tetragonal Ti₃Pd₁₂Zn in P4/mmm, No. 123 was studied in r2SCAN meta-GGA, where its nearest-neighbour Ti–Pd distance equals 2.66 Å, its dNN(Pd–Pd) equals 2.74 Å and its nearest-neighbour Pd–Zn distance equals 2.75 Å.

orthorhombic ScCo in Cmcm, No. 63 was studied in r2SCAN meta-GGA, where its dNN(Co–Co) equals 2.19 Å and its nearest-neighbour Sc–Co distance equals 2.75 Å.